* Ta6Nb3Au (P21/m): r2SCAN electrons per atom (filled shells, Ta 5d) 4.0, band centre from the Fermi level (filled shells, Ta 5d) -1.79 eV, electrons per atom (filled shells, Nb 4d) 4.3, band centre from the Fermi level (filled shells, Nb 4d) -1.80 eV, electrons per atom (filled shells, Au 5d) 9.4, band centre from the Fermi level (filled shells, Au 5d) -5.72 eV
* monoclinic BiCmBr6 (C2): r²SCAN+rVV10 electrons per atom (filled shells, Bi 6s) 2.0, band centre from the valence band top (filled shells, Bi 6s) -9.22 eV, electrons per atom (filled shells, Bi 6p) 2.0, electrons per atom (filled shells, Cm 6d) 1.7, electrons per atom (filled shells, Cm 5f) 7.1, band centre from the valence band top (filled shells, Cm 5f) -1.92 eV